r²SCAN run on Ir1 Ni1 Sc1 Y1 (F-43m) finished: reflectance at 450 nm = 35 %, reflectance at 550 nm = 37 %, reflectance at 633 nm = 51 %, reflectance at 650 nm = 53 %
r2SCAN with HSE06 band edges run on indium gallium zinc oxide (R3m, No. 160), Er substitutional on In, growth conditions giving the lowest defect formation energy (remark: further charges may be stable) finished: energy of formation for net charge 0 with the electron chemical potential at the VBM = 0.40 eV
r2SCAN+rVV10 shifted to the HSE06 gap run on Ce1 Cs2 Pb1 Se4 (P2/m) finished: theoretical optical absorption onset relative to E_g = 0.33 eV, optical absorption edge at 10 μm⁻¹ (direct transitions only) = 1.98 eV, direct contribution to the absorption coefficient at 589 nm = 9.8 per μm, ideal solar cell efficiency η (thickness L = 0.5 μm, direct absorption) = 25.2 %
r²SCAN run on 2H-AuAlO2, at 600 K finished: frequency below which phonons contribute 50% of κ_L = 113 cm^-1, frequency below which phonons contribute 90% of κ_L = 386 cm^-1
r²SCAN run on InGaN2 (I-42d), (110) surface, ending in N over InGa, from the bulk band edges finished: surface ionization potential (IP) = 5.62 eV
r2SCAN with HSE06 band edges run on YCuSe2 (C2/m), Ni on Cu's site finished: number of unpaired electrons per defect of charge +1 = 2, number of unpaired electrons per defect of charge 0 = 1, number of unpaired electrons per defect of charge -1 = 0.00
r²SCAN run on Ag1 O6 Sn1 Te1 (C2/c) finished: Te–O nearest-neighbor distance = 1.91 Å, Sn–O nearest-neighbor distance = 2.03 Å, Ag–O nearest-neighbor distance = 2.17 Å
r2SCAN + SOC run on YMgGa (P-62m) (remark: The undoped crystal's own electrons and holes change the coefficient by 10 μV/K or more up to 10²⁰ per cm³ at 300 K, up to 10²¹ at 600 K and up to 10²¹ at 900 K, and the second set's often at heavier doping and lower temperature too. Those values, of which some even have their sign reversed, hang on the overlap, and on giving electrons and holes the same relaxation time. r2SCAN can close a real gap. HSE06 gives these bands no gap) finished: intrinsic carrier concentration n_i at room temperature = 2.2e+20 cm^-3, intrinsic carrier concentration n_i at T = 600 K = 2.8e+20 cm^-3, intrinsic carrier concentration n_i at T = 900 K = 3.9e+20 cm^-3
PBEsol run on ScBi2S4Cl (C2/m) (remark: doubtful: it relaxed to a cell whose proportions differ from the given one's by over 8%) finished: theoretical minimum direct band gap = 1.913 eV
r2SCAN + SOC run on SrAs3 (strontium triarsenide) (C2/m) (remark: The undoped crystal's own electrons and holes change the coefficient by 10 μV/K or more up to 10²⁰ per cm³ at 300 K, up to 10²⁰ at 600 K and up to 10²⁰ at 900 K, and the second set's often at heavier doping and lower temperature too. Those values, of which some even have their sign reversed, hang on the overlap, and on giving electrons and holes the same relaxation time. r2SCAN can close a real gap) finished: intrinsic conductivity per unit relaxation time (σ/τ) at room temperature = 18 ×10¹⁸ per Ω m s, intrinsic conductivity per unit relaxation time (σ/τ) at T = 600 K = 21 ×10¹⁸ per Ω m s, intrinsic conductivity per unit relaxation time (σ/τ) at T = 900 K = 26 ×10¹⁸ per Ω m s
r2SCAN+U run on delafossite cuprous ferrite, at 600 K finished: a-axis κ_ph within one 100 nm crystallite = 4.8 W m⁻¹ K⁻¹, lattice thermal conductivity along the b axis within a single 100 nm grain = 4.8 W m⁻¹ K⁻¹, c-axis κ_ph within one 100 nm crystallite = 9.1 W m⁻¹ K⁻¹
r²SCAN run on CsNaGeF6 (Pbcm) finished: electron effective mass m* = 0.61 m_e
r²SCAN run on Au3 In7 La1 (R-3c) finished: principal EFG component V_zz at the La site = 1.03 ×10²¹ V/m², La quadrupolar asymmetry parameter η_Q = 0.00, La quadrupolar coupling magnitude = 5.15 MHz, frequency of the uppermost La NQR line = 1.10 MHz
r²SCAN run on Bi2 P1 Pd3 (Cmcm) finished: hyperbolic bandwidth = 0.00 eV, avg. Im ε_inter for λ from 800 to 2500 nm = 45
HSE06 run on SrZrF6 (Cmme) finished: optical dielectric constant = 2.31, index of refraction (n) = 1.52, birefringence magnitude = 0.010, optical reflectivity at photon energies below E_g = 0.042, α_e = 7.99 Å³ per formula unit
r²SCAN run on Co14 Fe1 Ni1 (Amm2) finished: mean Fe Bader volume = 10.4 Å³, mean Co Bader volume = 10.8 Å³, mean Ni Bader volume = 11.0 Å³
HSE06 run on RbTbSeS (R3m) (remark: 4f levels left out) finished: theoretical E_g (direct) = 3.57 eV
r²SCAN run on Li5Fe4Co2As6 (Cmm2) finished: magnetization M = 0.00 Bohr magnetons per atom
r2SCAN+D3(BJ)-ATM run on Ba2 Nb1 O6 Sn1 (Fm-3m) finished: mean density of states in a window of roughly ±0.2 eV centred on E_F = 0.177 states/eV per atom
r2SCAN+rVV10 run on ZnSeO3·H2O (P21/c) finished: per-axis rms displacement of Zn atoms from equilibrium at 0 K = 0.046 Å, per-axis rms displacement of H atoms from equilibrium at 0 K = 0.142 Å, per-axis rms displacement of Se atoms from equilibrium at 0 K = 0.040 Å, per-axis rms displacement of O atoms from equilibrium at 0 K = 0.064 Å
HSE06 run on Ge2 Ir1 Rh1 (P21/c), 2 + 2 superlattice finished: volume = 15.1 Å3/atom
r2SCAN+U run on Mg2 O8 V3 (C2/m) finished: specific heat capacity at constant volume c_V (T = 298 K) = 0.721 J/(g K)
HSE06 run on Mg1 Se2 Zn1 (R-3m) finished: lowest zone-center optical phonon frequency (negative if imaginary) = 57.72 cm^-1
PBEsol+DMFT at 600 K, paramagnetic run on Ba1 Co1 N1 (Pnma), double counting: following, bands: pbesol, kelvin: 600 finished: DMFT gap in the paramagnetic phase = 0.0 eV, largest dynamically screened local magnetic moment along a single axis in the paramagnetic phase (DMFT) = 1.52 Bohr magnetons, largest instantaneous local magnetic moment along one axis from DMFT = 1.88 Bohr magnetons
r²SCAN run on Au3 Pt5 (Cmmm) finished: absorptive part of the interband relative permittivity at 3 eV = 10, absorptive part of the interband relative permittivity at 5 eV = 4.8
r²SCAN run on Bi1 Pd3(010) surface (Pmma), outermost layer half a layer of PdBi, subsurface 2 Pd finished: azimuthally averaged tensile surface stress = 1.6 N/m
rMS-RPBEl run on Al1 Ni2 Pd1 (P4/mmm) finished: volume = 12.2 Å3/atom
r2SCAN+rVV10 run on RhNb2O7 (C2221) finished: heat of formation = -2.29 eV per atom
r²SCAN run on Ag1 Ba2 Ga3 Zn4 (P-4m2), neutral gallium vacancy (V_{Ga}), site 2g at 0 0.5 0.63, Ga-rich finished: E_f (unrelaxed) = 1.60 eV, change in total magnetic moment = 0.0 Bohr magnetons
HSE06 run on Bi14 O36 Se5 (C2), free holes (remark: The holes are so heavy that they may hop rather than move in bands, which the calculation assumes) finished: highest power factor normalised by the relaxation time at room temperature = 4.4 ×10¹⁰ W/(m K² s), highest power factor normalised by the relaxation time at 600 K = 5.0 ×10¹⁰ W/(m K² s), highest power factor normalised by the relaxation time at 900 K = 5.6 ×10¹⁰ W/(m K² s)
r²SCAN run on Ba1 Ir2 Si9 (C2/c) finished: K/μ = 1.51, longitudinal wave velocity = 6.32 km s⁻¹, shear-wave speed c_s = 3.74 km s⁻¹, mean acoustic wave velocity = 4.15 km s⁻¹, characteristic Debye temperature Θ = 477 K, glass limit of κ_lat = 1.1 W m⁻¹ K⁻¹
r2SCAN+rVV10 run on Ga1 Sb1 Sn2 (I-42d) finished: shear modulus of elasticity = 27.1 GPa, modulus of elasticity = 68.3 GPa, lateral contraction ratio ν = 0.26, calculated density = 5.59 g cm⁻³, B = 47.4 GPa, universal anisotropy = 0.47